Computed values

According to DFT-LDA, ordered Sn0.5Si0.5C (space group Pmm2) has a unit cell volume (4 atoms) of 58.61 Å³.

At the MACE-MPA-0 (machine-learned potential) level, Ni5Co2Cu4 (space group Cm) shows a conventional cell volume (22 atoms) of 249.4 Å³.

According to PET-OMAD-S (machine-learned potential), hexagonal diamond Si (space group P63/mmc) has a cell volume of 80.12 Å³ and a number of atoms in the cell of 4.

According to DFT-LDA, TiTaGe2Si2 (space group F222) has a volume of the conventional unit cell (Z = 4) of 349.7 Å³ and a volume per atom of 14.57 Å³.

At the PET-OMat-S+D3(BJ) (machine-learned potential) level, hexagonal indium nitride shows a unit cell volume of 63.00 Å³ and a number of formula units Z of 2.

At the r²SCAN level, D023 TiAl3 (space group I4/mmm) shows a unit cell volume (Z = 4) of 248.8 Å³.

At the GGA-PBEsol level, Nb2VN3 (space group P-6m2) shows a unit cell volume of 59.63 Å³ and a number of formula units Z of 1.

According to PBE+U, EuPb6F12Br2 (space group P-6) has a unit cell volume of 388.5 Å³, a number of formula units Z of 1 and a volume per atom of 18.50 Å³.

According to r2SCAN+D3(BJ), CsPbBr2Cl (space group P4/mmm) has a unit cell volume (Z = 1) of 197.3 Å³.

At the revPBE level, infinite-layer CaCuO2 shows a unit cell volume of 49.29 Å³ and a number of atoms in the cell of 4.

At the r2SCAN+SOC level, W3Te (space group Pm-3n) shows a unit cell volume of 135.3 Å³, a number of atoms in the cell of 8 and a volume per atom of 16.91 Å³.

According to r²SCAN, WAs (space group Pnma) has a unit-cell volume (Z = 4) of 130.9 Å³.

At the HSEsol level, Nb5Fe (space group P4/mmm) shows a cell volume (Z = 1) of 99.84 Å³.

According to r2SCAN+rVV10, LiZn4P3 (space group I-4m2) has a conventional cell volume of 288.5 Å³ and a number of formula units Z of 2.

At the r2SCAN+rVV10 level, Na2TlInCl6 (space group R3) shows a unit-cell volume (hexagonal axes, 30 atoms) of 802.5 Å³.

According to AM05, Ni5GaP (space group P4/mmm) has a unit cell volume (Z = 1) of 78.43 Å³.